Computed values

| formula | symmetry | theory | result |
|---|---|---|---|
| GaAtBr | P1 | r2SCAN+rVV10 | electron effective mass 0.35 m₀ |
| TlInCl3 | P-3 | r2SCAN+rVV10 | nearest-neighbour bond length d(In–Cl) 2.46 Å; nearest-neighbour bond length d(Tl–Cl) 3.15 Å |